Computed values

formula & symmetry & system & theory & remark & result \\
\hline
TaZn2N3 & #36 & hole carriers & r2SCAN + spin-orbit coupling & - & 600 K Seebeck coefficient when doped to 1e+18 carriers per cubic centimeter 714 μV/K; 600 K Seebeck coefficient when doped to 1e+19 carriers per cubic centimeter 516 μV/K; 600 K Seebeck coefficient when doped to 1e+20 carriers per cubic centimeter 320 μV/K; 600 K Seebeck coefficient when doped to 1e+21 carriers per cubic centimeter 139 μV/K \\
CsCeCuS3 & Cmcm & holes & r2SCAN + spin-orbit coupling & The undoped crystal's own electrons and holes change the coefficient by 10 μV/K or more up to 10¹⁸ per cm³ at 600 K and up to 10¹⁹ at 900 K, and the second set's often at heavier doping and lower temperature too. Those values hang on the gap, and on giving electrons and holes the same relaxation time. r2SCAN usually makes a gap too narrow & 600 K Seebeck coefficient when doped to 1e+18 carriers per cubic centimeter 636 μV/K; 600 K Seebeck coefficient when doped to 1e+19 carriers per cubic centimeter 515 μV/K; 600 K Seebeck coefficient when doped to 1e+20 carriers per cubic centimeter 323 μV/K; 600 K Seebeck coefficient when doped to 1e+21 carriers per cubic centimeter 152 μV/K \\
AlGeTe & #166 & hole carriers & r2SCAN + spin-orbit coupling & The undoped crystal's own electrons and holes change the coefficient by 10 μV/K or more up to 10¹⁸ per cm³ at 900 K, and the second set's often at heavier doping and lower temperature too. Those values hang on the gap, and on giving electrons and holes the same relaxation time. r2SCAN usually makes a gap too narrow. HSE06 gives these bands a gap of 1.19 eV & 600 K Seebeck coefficient when doped to 1e+18 carriers per cubic centimeter 483 μV/K; 600 K Seebeck coefficient when doped to 1e+19 carriers per cubic centimeter 289 μV/K; 600 K Seebeck coefficient when doped to 1e+20 carriers per cubic centimeter 122 μV/K \\
AgAlTeS & Cc & holes & r2SCAN + spin-orbit coupling & - & 600 K Seebeck coefficient when doped to 1e+18 carriers per cubic centimeter 686 μV/K; 600 K Seebeck coefficient when doped to 1e+19 carriers per cubic centimeter 489 μV/K; 600 K Seebeck coefficient when doped to 1e+20 carriers per cubic centimeter 302 μV/K; 600 K Seebeck coefficient when doped to 1e+21 carriers per cubic centimeter 142 μV/K \\